r2SCAN+U predicts that K2Fe(SO4)2·2H2O (P-1) has an elastic constant C11 of 62.4 GPa, an elastic constant C12 of 19.6 GPa, an elastic constant C13 of 41.7 GPa, an elastic constant C22 of 62.1 GPa, an elastic constant C23 of 19.6 GPa and an elastic constant C33 of 86.5 GPa.
r²SCAN gives WN (Cm) an elastic constant C11 of 672 GPa, an elastic constant C12 of 244 GPa, an elastic constant C13 of 206 GPa, an elastic constant C22 of 589 GPa, an elastic constant C23 of 215 GPa and an elastic constant C33 of 662 GPa.